[r²SCAN] Er3 Ge2 Rh2 Si1 (space group Cmcm, #63): unit-cell volume = 614.7 Å³, number of atoms in the cell = 32
[GGA-PBE] CsCl-type LaZn: unit cell volume (2 atoms) = 53.34 Å³
[r²SCAN] S3 Se1 Sn2 Zn2 (space group Cm, #8) (remark: doubtful: it relaxed to a cell whose proportions differ from the given one's by over 8%): conventional cell volume = 436.6 Å³, number of formula units Z = 2
[r²SCAN] As3 Ga5 P2 (space group I-4m2, #119): unit-cell volume = 434.3 Å³, number of formula units Z = 2
[r²SCAN] zinc scandium sulfide ZnSc6S4 (space group C2/m, #12): volume of the conventional unit cell = 422.0 Å³, number of atoms in the cell = 22
[r²SCAN] titanium molybdenum nitride TiMoN2 (space group P-3m1, #164): unit cell volume (Z = 1) = 39.33 Å³
[PET-MAD-S 1.6 (machine-learned potential)] yttrium phosphide Y5P (space group C2/m, #12): volume of the conventional unit cell (12 atoms) = 374.2 Å³
[LDA] C1 O6 Si1 Sn1 (space group P2, #3): unit-cell volume (Z = 1) = 112.2 Å³
[PET-OMat-S (machine-learned potential)] ordered Ga0.8Al0.1In0.1As (space group P-4, #81): conventional cell volume = 486.7 Å³, number of atoms in the cell = 20, volume per atom = 24.33 Å³
[rev-vdW-DF2] Ge2 O3 (space group Cmcm, #63): unit-cell volume = 234.7 Å³, number of atoms in the cell = 20
[GGA-PBEsol] Au2 Br5 I1 Rb2 (space group P1, #1): unit-cell volume = 335.0 Å³, number of formula units Z = 1, volume per atom = 33.50 Å³
[GGA-PBEsol] Cu2GaAlO2Se2 (space group C2): volume of the conventional unit cell (16 atoms) = 250.8 Å³, volume per atom = 15.67 Å³